Calculated properties

LaMgAg4Al2 [R-3m, #166] was studied in DFT (r2SCAN), where its volume-normalized absorption cross section of a small nanosphere in water (400–700 nm) equals 23 μm²/μm³ and its volume-normalized absorption cross section of a small nanosphere in water (700–1350 nm) equals 4.0 μm²/μm³.
SrLaAu2 [P4/mmm] was studied in DFT (r2SCAN), where its volume-normalized absorption cross section of a small nanosphere in water (400–700 nm) equals 37 μm²/μm³ and its volume-normalized absorption cross section of a small nanosphere in water (700–1350 nm) equals 7.1 μm²/μm³.
Zr7In3N2 [Cmmm, #65] was studied in DFT (r2SCAN), where its volume-normalized absorption cross section of a small nanosphere in water (400–700 nm) equals 12 μm²/μm³ and its volume-normalized absorption cross section of a small nanosphere in water (700–1350 nm) equals 5.1 μm²/μm³.
Within DFT (r2SCAN), MoRh5Pt6 [Immm, #71] is found to have a volume-normalized absorption cross section of a small nanosphere in water (400–700 nm) of 7.8 μm²/μm³ and a volume-normalized absorption cross section of a small nanosphere in water (700–1350 nm) of 1.8 μm²/μm³.
Within DFT (r2SCAN), Ti3Nb3GeSi2 [P-62m] is found to have a volume-normalized absorption cross section of a small nanosphere in water (400–700 nm) of 14 μm²/μm³ and a volume-normalized absorption cross section of a small nanosphere in water (700–1350 nm) of 3.5 μm²/μm³.
Within DFT (r2SCAN), Zr2WB6 [P6/mmm] is found to have a volume-normalized absorption cross section of a small nanosphere in water (400–700 nm) of 19 μm²/μm³ and a volume-normalized absorption cross section of a small nanosphere in water (700–1350 nm) of 4.8 μm²/μm³.
CaAg3Zn [I4mm, #107] was studied in DFT (r2SCAN), where its volume-normalized absorption cross section of a small nanosphere in water (400–700 nm) equals 32 μm²/μm³ and its volume-normalized absorption cross section of a small nanosphere in water (700–1350 nm) equals 2.9 μm²/μm³.
BaScF6 [R-3m, #166] was studied in DFT (r2SCAN), where its volume-normalized absorption cross section of a small nanosphere in water (400–700 nm) equals 0.54 μm²/μm³ and its volume-normalized absorption cross section of a small nanosphere in water (700–1350 nm) equals 12 μm²/μm³.
Y3CuGa2Al3 [P-62m, #189] was studied in DFT (r2SCAN), where its volume-normalized absorption cross section of a small nanosphere in water (400–700 nm) equals 14 μm²/μm³ and its volume-normalized absorption cross section of a small nanosphere in water (700–1350 nm) equals 4.9 μm²/μm³.
Ti6Sb2N [P-3m1, #164] was studied in DFT (r2SCAN), where its volume-normalized absorption cross section of a small nanosphere in water (400–700 nm) equals 17 μm²/μm³ and its volume-normalized absorption cross section of a small nanosphere in water (700–1350 nm) equals 4.9 μm²/μm³.
Within DFT (r2SCAN), Ni12GaAs3 [P4/mmm, #123] is found to have a volume-normalized absorption cross section of a small nanosphere in water (400–700 nm) of 18 μm²/μm³ and a volume-normalized absorption cross section of a small nanosphere in water (700–1350 nm) of 2.2 μm²/μm³.
Nb3Mo2Pd [P4/mmm, #123] was studied in DFT (r2SCAN), where its volume-normalized absorption cross section of a small nanosphere in water (400–700 nm) equals 10 μm²/μm³ and its volume-normalized absorption cross section of a small nanosphere in water (700–1350 nm) equals 2.9 μm²/μm³.